First-principles data

Ta3NbTe8 [R-3m] was studied in r2SCAN+D3(BJ), where its cell volume (hexagonal axes, 36 atoms) equals 985.4 Å³. Within SevenNet-0 (machine-learned potential), AgBaSn [P-6m2, hexagonal] (remark: doubtful: it relaxed to a cell whose proportions differ from the given one's by over 8%) is found to have a cell volume of 100.5 Å³ and a number of atoms in the cell of 3. Within PBEsol, N3NbTiZr [C2/c, monoclinic] is found to have a cell volume of 253.4 Å³ and a number of atoms in the cell of 24. In3SrZn [I4mm, tetragonal] was studied in r²SCAN, where its cell volume (Z = 2) equals 259.2 Å³. InLiS4Ti [Imma, orthorhombic] was studied in r²SCAN, where its cell volume (Z = 4) equals 574.8 Å³. thorium nitride fluoride [R-3m, rhombohedral] was studied in r2SCAN+rVV10, where its cell volume (hexagonal axes, 18 atoms) equals 280.6 Å³. ZnGeN2 [Ima2] was studied in PBEsol, where its cell volume equals 213.8 Å³ and its number of formula units Z equals 4. Within HSE06, La5LiS8 [I-4, tetragonal] is found to have a cell volume of 653.3 Å³, a number of atoms in the cell of 28 and a volume per atom of 23.33 Å³.